[HSEsol] Li3CdGaS4 (I-4): cell volume V (Z = 2) = 347.2 Å³
[MACE-MPA-0 (machine-learned potential)] ZrWNbC3 (P3m1): cell volume V (Z = 1) = 69.14 Å³
[vdW-DF2] Hf2NbTe2 (I4/mmm): cell volume V (Z = 2) = 270.3 Å³
[r2SCAN+SOC] In2Te (P-3m1): cell volume V (Z = 1) = 93.41 Å³
[r2SCAN+rVV10] Ba2La2Bi2P (I4/mmm): cell volume V = 555.2 Å³, number of atoms in the cell = 14, volume per atom = 39.66 Å³
[PBE] CsSbS2 (P21/c): cell volume V = 556.2 Å³, number of formula units Z = 4, volume per atom = 34.76 Å³
[r2SCAN+rVV10] CaScTe2 (P63/mmc): cell volume V = 227.2 Å³, number of formula units Z = 2
[LDA] Cd5HgSe6 (P3m1): cell volume V = 331.8 Å³, number of formula units Z = 1
[r²SCAN] NiP (Cmc21): cell volume V (24 atoms) = 294.0 Å³, volume per atom = 12.25 Å³
[PBEsol] K2ZnCdO3 (P21): cell volume V = 229.5 Å³, number of atoms in the cell = 14, volume per atom = 16.39 Å³
[optB86b-vdW] Tm(OH)3 (Cc): cell volume V = 263.2 Å³, number of atoms in the cell = 28
[PET-OMat-S (machine-learned potential)] FeCo2Pd (P3m1): cell volume V = 49.48 Å³, number of formula units Z = 1, volume per atom = 12.37 Å³
[vdW-DF-cx] hcp Cd (P63/mmc): cell volume V (2 atoms) = 42.30 Å³
[MACE-MPA-0 (machine-learned potential)] strontium hafnium oxide (SrHfO3) (P4/mbm): cell volume V (10 atoms) = 139.6 Å³
[SevenNet-l3i5 (machine-learned potential)] Sr3HfZr2O9 (P4/mmm): cell volume V = 218.9 Å³, number of atoms in the cell = 15
[SevenNet-0 (machine-learned potential)] Sc2CuSn (P4/mmm) (remark: doubtful: it relaxed to a cell whose proportions differ from the given one's by over 8%): cell volume V = 80.92 Å³, number of formula units Z = 1, volume per atom = 20.23 Å³
[optPBE-vdW] ScAuAl (P-62m): cell volume V (9 atoms) = 169.0 Å³
[r²SCAN] AlB2-type titanium diboride: cell volume V = 25.53 Å³, number of formula units Z = 1
[HSE06] SrBi2S6 (P-31m): cell volume V (9 atoms) = 251.5 Å³
[OFR2] trigonal trimagnesium dibismuthide: cell volume V (5 atoms) = 135.7 Å³
[rev-vdW-DF2] tetragonal FeTe (P4/nmm): cell volume V (Z = 2) = 84.64 Å³
[SevenNet-0 (machine-learned potential)] RhAl3 (Pm-3n): cell volume V (8 atoms) = 119.2 Å³, volume per atom = 14.90 Å³
[vdW-DF3-opt2] TiNi3 (Fmmm): cell volume V (16 atoms) = 183.7 Å³, volume per atom = 11.48 Å³
[r²SCAN] Sc4CoAl (F-43m): cell volume V = 1915 Å³, number of formula units Z = 16, volume per atom = 19.95 Å³
[PBE+D3(BJ)] AlSbO4 (P3221): cell volume V (Z = 3) = 267.2 Å³
[PBE] ZrBH (R-3m): cell volume V (hexagonal axes, 18 atoms) = 174.8 Å³
[r2SCAN+rVV10] La3Pd4 (R-3): cell volume V (hexagonal axes) = 969.4 Å³, number of atoms in the cell = 42
[r²SCAN] BaBi3 (Pm-3m): cell volume V (4 atoms) = 136.5 Å³, volume per atom = 34.12 Å³
[rev-vdW-DF2] VSn3Se8 (P-3m1): cell volume V = 293.6 Å³, number of formula units Z = 1
[PBEsol] Mg2BeZn2Te5 (I-4m2): cell volume V (Z = 2) = 573.6 Å³
[PET-OMat-S (machine-learned potential)] SrMg3S4 (P4/mmm): cell volume V (Z = 1) = 166.7 Å³
[HSE06+D3] Ga8Se5S3 (P3m1): cell volume V = 383.5 Å³, number of formula units Z = 1